First-principles data

perturbation theory (r2SCAN) gives Te8S in No. 5 (temperature: 900, bands: hse06, carriers: electrons, doping: 19) an ion-clamped dielectric constant passed to AMSET of 25.8.

r2SCAN+rVV10 predicts that BaLaAgTeSe2 in No. 63 (remark: has imaginary modes) has a min. phonon freq. (imag. as negative) of -24 cm⁻¹, a frequency of the highest phonon mode of 184 cm⁻¹ and a maximum ωLO(Γ) of 184 cm⁻¹.

r2SCAN+rVV10 shifted to the HSE06 gap gives HgSnI2 in R3m a RI (long-wavelength limit) of 2.67, an ε_inf of 7.11, a refractive index n (λ = 589 nm) of 3.05, a long-wavelength birefringence of 0.091, an optical birefringence at 589 nm of 0.144 and an E_onset (direct absorption, α = 1/μm) of 2.31 eV.

r2SCAN+rVV10 gives YPSe3S in P-1 an rms vibrational amplitude of yttrium along a single axis at T = 298 K of 0.135 Å, an rms vibrational amplitude of phosphorus along a single axis at T = 298 K of 0.123 Å, an rms vibrational amplitude of selenium along a single axis at T = 298 K of 0.139 Å and an rms vibrational amplitude of sulfur along a single axis at T = 298 K of 0.140 Å.

r2SCAN+rVV10 predicts that Ni5GaTe2 in I4/mmm has an interband contribution to ε2 at 3 eV of 6.2 and an interband contribution to ε2 at 5 eV of 5.8.

r²SCAN predicts that K2ZnO2 in No. 72 has a splitting of the top two valence bands of 0.12 eV.

HSE06 + SOC gives electrons in the conduction band of Rb2TeSe2 in No. 36 a maximum S²σ/τ at 300 K of 9.8 ×10¹⁰ W/(m K² s), a maximum S²σ/τ at 600 K of 20 ×10¹⁰ W/(m K² s) and a maximum S²σ/τ at 900 K of 29 ×10¹⁰ W/(m K² s).

r²SCAN predicts that Au6GaSi in P-1 has a D(EF) of 0.34 per eV per atom.

r2SCAN+rVV10 gives copper(001)/fluorite-structured lead fluoride (111) (remark: this method failed a lab check: a work of adhesion's change between two substrates) an ideal work of separation of 0.700 J/m², a metal–substrate work of adhesion Wa (not exceeding 2σ_metal) of 0.696 J/m² and an angle of contact of 131 degrees.

r2SCAN with HSE06 band edges gives O_F in palladium tetrafluoride in No. 43 (16b lattice site, (x, y, z) = (0.11, 0.09, 0.26), host decomposition phases as chemical reservoirs) a formation energy at the VBM for charge state +1 of 1.76 eV, a formation energy at the VBM for charge state 0 of 2.29 eV and a formation energy at the VBM for charge state -1 of 4.88 eV.

r2SCAN+rVV10 gives zirconium monotelluride in No. 129 an incompressibility of 53 GPa.

r²SCAN gives a (100)-oriented surface of Ba3Ru4O12 in No. 229 a surface energy of 0.88 J/m².

r2SCAN+rVV10 gives Cr3Nb5Se20 in No. 6 a barrier height for layer gliding of 5.10 meV Å⁻² and a sliding energy barrier (higher value if there are two interlayer gaps) of 5.10 meV Å⁻².

r²SCAN gives zinc-blende boron nitride (evaluated at temperature T = 300 K) a 50% thermal conductivity accumulation frequency of 355 cm⁻¹ and a 90% thermal conductivity accumulation frequency of 680 cm⁻¹.

MACE-MPA-0 (machine-learned potential) predicts that PbAg2SiSTe3 in No. 8 (remark: without LO-TO splitting) has an ω_max(Γ) of 412 cm⁻¹.

r2SCAN+rVV10 predicts that the PrMg(110)/rhombohedral lanthanum aluminate (10-14) interface has a shortest distance across the interface of 2.09 Å and an interfacial dipole shift of 0.35 eV.

HSE06 + SOC gives electrons in the conduction band of titanium trisulfide in No. 11 a maximum S²σ/τ at 300 K of 6.3 ×10¹⁰ W/(m K² s), a maximum S²σ/τ at 600 K of 16 ×10¹⁰ W/(m K² s) and a maximum S²σ/τ at 900 K of 28 ×10¹⁰ W/(m K² s).

r²SCAN predicts that pirquitasite (silver zinc tin sulfide) in No. 82 has a n(Ag 4d) per atom summed over filled states of 9.8, a mean energy of the filled silver 4d states measured from the valence band edge of -2.96 eV, a n(Zn 3d) per atom summed over filled states of 10, a mean energy of the filled zinc 3d states measured from the valence band edge of -6.65 eV, a n(Sn 5s) per atom summed over filled states of 1.2 and a mean energy of the filled tin 5s states measured from the valence band edge of -8.84 eV.

PBEsol gives KSbS2 in No. 164 an elastic-constant Debye temperature TD of 283.5 K.

r2SCAN+rVV10 with HSE06 band edges gives molybdenum sulfide selenide/MoTeSe bilayer (remark: this method failed a lab check: barrier for holes) a VBO (bottom layer relative to the top layer) of 0.496 eV.

r2SCAN+rVV10 gives C3H5ClN2O in No. 14 a H–O nearest-neighbor distance of 1.02 Å, a H–N nearest-neighbor distance of 1.03 Å, a C–H nearest-neighbor distance of 1.07 Å, a C–N nearest-neighbor distance of 1.33 Å and a H–Cl nearest-neighbor distance of 1.89 Å.

r2SCAN+rVV10 gives CsNaSe in No. 129 a modulus of rigidity of 10 GPa and a Young's modulus of elasticity of 26 GPa.

PET-MAD-S 1.6 (machine-learned potential) predicts that NaAg2AlBr6 in No. 225 has a minimum optical phonon frequency ω_min at the Γ point (imaginary modes negative) of -89.40 cm⁻¹.

PBEsol predicts that Sb2RuFeO6 in No. 123 has a calculated band gap Eg of 0.00 eV.

r²SCAN predicts that La3Cu3Al in No. 63 has a ⟨V_Bader⟩(La) of 25.2 Å^3, a ⟨V_Bader⟩(Cu) of 21.7 Å^3 and a ⟨V_Bader⟩(Al) of 20.8 Å^3.

r²SCAN predicts that Pb3Ho2Sn3S12 in No. 26 has a modulus of rigidity of 32.3 GPa, a Young's modulus of elasticity of 81.3 GPa, a Poisson's coefficient ν of 0.26, a mass density of 6.10 g/cm^3, an incompressibility K of 55.8 GPa and a universal anisotropy index (5G_V/GR + KV/KR − 6) of 0.07. In experiments on Pb3Ho2Sn3S12 (orthorhombic), the density is 6.222 g/cm³ (calculated from X-ray cell).

r²SCAN predicts that Ba5Zr2N6 in No. 2 has an elastic tensor component C45 of 4.1 GPa, an elastic tensor component C46 of -6.5 GPa and an elastic tensor component C56 of -2.4 GPa.

r2SCAN shifted to the HSE06 gap gives LiIO3 in P63 a n(E ⊥ c) at 589 nm of 2.04 and a refractive index along the c axis at 589 nm of 1.81. When it is measured, the refractive index is 1.88 (α, at 632.8 nm, in the basal plane) and the refractive index is 1.74 (hexagonal, single crystal, at 589 nm, along c, 298 K).

r2SCAN+rVV10 gives KSb2 in No. 12 an EFG tensor eigenvalue Vzz for K of -1.51 ×10²¹ V/m², a ηQ(K) of 0.20, a magnitude of e²qQ/h at the K site of 2.21 MHz and a K NQR frequency ν_NQR (highest line) of 1.11 MHz.

r2SCAN+rVV10 gives the tungsten carbide (10-10)/scandium digermanide (010) interface an ideal work of separation of 3.16 J/m², a shortest distance across the interface of 1.96 Å and a work function of the film minus that of the substrate of 0.445 eV.

r2SCAN+rVV10 predicts that bilayer GaTe (remark: this method failed a lab check: work of separation) has a W_sep of 0.228 J/m².

GW (G₀W₀@r2SCAN) predicts that Sr2PdHfO6 in P21/c has a calculated direct band gap of 3.20 eV, a quasiparticle residue at the top of the valence band of 0.74, a QP renormalization factor Z_CBM of 0.76, a calculated electronic band gap Eg with SOC included of 3.16 eV and a calculated minimum vertical band gap in the presence of SOC of 3.19 eV.